Mg1 Se4 Sn2 (C2/m, no. 12); r2SCAN+rVV10; mean atomic volume: 25 Å3/atom
Bi2 Sb1 Sc6 Se3 (C2/m, no. 12); DFT-r2SCAN; computed E_g (with SOC): 0.00 eV
N6 Sc8 Zr1 (R-3, no. 148), at 1.5 GPa; DFT-r2SCAN; density of states N(E) averaged over approximately E_F ± 0.4 eV: 0.354 states/eV per atom
NbSe2 (0001) on a MoP2 (010) substrate; r2SCAN+rVV10; W_sep: 0.427 J m⁻²; shortest interfacial contact distance: 2.89 Å; contact potential difference: 0.877 eV
Ga3Al7 (C2/m); DFT-r2SCAN; nearest-neighbour Ga–Al distance: 2.77 Å; d_NN(Al–Al): 2.81 Å
NbSe2 (0001) on a LiI (100) substrate; r2SCAN+rVV10; shortest interfacial contact distance: 3.78 Å; interface dipole potential: 0.359 eV
Ag2AlAsS4 (P1); DFT-r2SCAN (remark: signs depend on the cell's orientation); electro-optical coefficient r32: 3.62 pm/V; electro-optical coefficient r43: 3.53 pm/V; electro-optical coefficient r53: 2.72 pm/V; electro-optical coefficient r51: 2.15 pm/V; electro-optical coefficient r61: -1.86 pm/V; electro-optical coefficient r42: -1.62 pm/V
Cl6 K1 Na2 Sb1 (R3, no. 146); r2SCAN+rVV10; mean atomic volume: 28 Å3/atom
GeV(BO3)2 (R-3); r2SCAN+U shifted to the HSE06 gap; refractive index at 589 nm (E ⊥ c): 1.89; n_c(589 nm): 1.81
Li2SeO4·H2O (P2_1, no. 4), n-type carriers; r2SCAN + spin-orbit coupling; Seebeck coefficient α for a doping density of 1e+18/cm³ at 600 K: -540 μV K⁻¹; Seebeck coefficient α for a doping density of 1e+19/cm³ at 600 K: -343 μV K⁻¹; Seebeck coefficient α for a doping density of 1e+20/cm³ at 600 K: -160 μV K⁻¹; Seebeck coefficient α for a doping density of 1e+21/cm³ at 600 K: -40 μV K⁻¹
F8 In1 Mg2 Na1 (Cmmm, no. 65); DFT-r2SCAN; m_h* (∥ b): 8.6 m0; hole effective mass along a: 23 m0
La1 Mg5 (Cmmm, no. 65); DFT-r2SCAN; reflectivity at 450 nm: 65 %; reflectivity at 550 nm: 71 %; reflectivity at 633 nm: 72 %; reflectivity at 650 nm: 71 %